{"compound": "cubic AgCuMgZn", "space_group": "#216", "method": "DFT-r2SCAN", "cell volume V (Z = 4) [Å³]": 241.8, "volume per atom [Å³]": 15.11}
{"compound": "trigonal PtSe6Sn2", "space_group": "#162", "method": "r2SCAN+rVV10", "cell volume V (9 atoms) [Å³]": 227.4}
{"compound": "tetragonal BaO3Pd2", "space_group": "#141", "method": "DFT-r2SCAN", "cell volume V [Å³]": 378.5, "number of formula units Z": 4}
{"compound": "cubic AlAs", "method": "PET-OMat-S (machine-learned potential)", "cell volume V [Å³]": 188.4, "number of formula units Z": 4, "volume per atom [Å³]": 23.56}
{"compound": "Lu6Co2Sn", "space_group": "Immm", "method": "DFT-r2SCAN", "cell volume V [Å³]": 832.0, "number of formula units Z": 4, "volume per atom [Å³]": 23.11}
{"compound": "BaAg2InSn", "space_group": "I-4m2", "method": "PET-MAD-S 1.6 (machine-learned potential)", "cell volume V [Å³]": 272.9, "number of formula units Z": 2, "volume per atom [Å³]": 27.29}
{"compound": "YAlCO", "space_group": "R-3m", "method": "MACE-MPA-0 (machine-learned potential)", "cell volume V (hexagonal axes, Z = 6) [Å³]": 325.9, "volume per atom [Å³]": 13.58}
{"compound": "NpCdPb2", "space_group": "P4/mmm", "method": "DFT-r2SCAN", "cell volume V [Å³]": 108.5, "number of atoms in the cell": 4}
{"compound": "hexagonal Ac3AgMg3Ni2", "space_group": "#189", "method": "DFT-r2SCAN", "cell volume V [Å³]": 228.8, "number of atoms in the cell": 9}
{"compound": "cubic antiperovskite Ca3GeO", "space_group": "#221", "method": "MS1", "cell volume V (5 atoms) [Å³]": 107.8}
{"compound": "trigonal CdCsF6Y", "space_group": "#149", "method": "DFT-r2SCAN", "cell volume V (Z = 1) [Å³]": 196.7}
{"compound": "rhombohedral PSr2", "space_group": "#166", "method": "DFT-r2SCAN", "cell volume V (hexagonal axes) [Å³]": 374.0, "number of formula units Z": 3}
{"compound": "orthorhombic C4H4Mo2N2O6", "space_group": "#61", "method": "r2SCAN+rVV10", "cell volume V [Å³]": 786.2, "number of atoms in the cell": 72}
{"compound": "monoclinic FeLi2S5Y2", "space_group": "#8", "method": "DFT-r2SCAN", "cell volume V (80 atoms) [Å³]": 1613}
{"compound": "hexagonal Ni2SnZr", "space_group": "#194", "method": "DFT-r2SCAN", "cell volume V [Å³]": 126.7, "number of atoms in the cell": 8}
{"compound": "orthorhombic RaS2SeSn", "space_group": "#62", "method": "HSE06+D3", "cell volume V (20 atoms) [Å³]": 513.0}
{"compound": "tetragonal Cd2HgMgTe4", "space_group": "#82", "method": "MACE-MPA-0 (machine-learned potential)", "cell volume V [Å³]": 581.7, "number of formula units Z": 2, "volume per atom [Å³]": 36.36}
{"compound": "tetragonal Cu5F8La", "space_group": "#119", "method": "r2SCANh+SOC", "cell volume V (Z = 2) [Å³]": 400.8, "volume per atom [Å³]": 14.31}
{"compound": "orthorhombic CaP2SrZn", "space_group": "#36", "method": "DFT-r2SCAN", "cell volume V (20 atoms) [Å³]": 490.0, "volume per atom [Å³]": 24.50}
{"compound": "tetragonal Al5AsN2P2", "space_group": "#119", "method": "vdW-DF3-opt1", "cell volume V (20 atoms) [Å³]": 324.1}
{"compound": "MgMn2Si2", "space_group": "I4/mmm", "method": "DFT-r2SCAN", "cell volume V [Å³]": 149.9, "number of atoms in the cell": 10}
{"compound": "tetragonal GeHf2O8Si", "space_group": "#115", "method": "AM05", "cell volume V [Å³]": 291.6, "number of formula units Z": 1}
{"compound": "orthorhombic GeNi6Se8Sn", "space_group": "#44", "method": "DFT-r2SCAN", "cell volume V [Å³]": 649.8, "number of formula units Z": 2}
{"compound": "LiCdPSe4", "space_group": "I-4", "method": "DFT-HSE06", "cell volume V (14 atoms) [Å³]": 384.3}
{"compound": "SiO2", "space_group": "P6222", "method": "DFT-PBE", "cell volume V [Å³]": 126.2, "number of formula units Z": 3}
{"compound": "orthorhombic H5KMgNa2", "space_group": "#71", "method": "PET-OMat-S (machine-learned potential)", "cell volume V [Å³]": 255.8, "number of formula units Z": 2, "volume per atom [Å³]": 14.21}
{"compound": "Li2MgSiS2Te2", "space_group": "C2", "method": "DFT-r2SCAN", "cell volume V [Å³]": 396.0, "number of formula units Z": 2}
{"compound": "cubic Br3ClK4", "space_group": "#221", "method": "DFT-PBE", "cell volume V [Å³]": 291.4, "number of formula units Z": 1, "volume per atom [Å³]": 36.43}
{"compound": "orthorhombic AuBi3Cu2Sr6", "space_group": "#71", "method": "BEEF-vdW", "cell volume V (24 atoms) [Å³]": 789.0}
{"compound": "trigonal AcO9Pu2Rb3", "space_group": "#164", "method": "DFT-r2SCAN", "cell volume V [Å³]": 257.9, "number of atoms in the cell": 15}
{"compound": "AcMoBO6", "space_group": "P21", "method": "r2SCAN+rVV10", "cell volume V [Å³]": 241.4, "number of atoms in the cell": 18, "volume per atom [Å³]": 13.41}
{"compound": "tetragonal GeS2", "space_group": "#92", "method": "DFT-PBEsol", "cell volume V [Å³]": 275.8, "number of formula units Z": 4}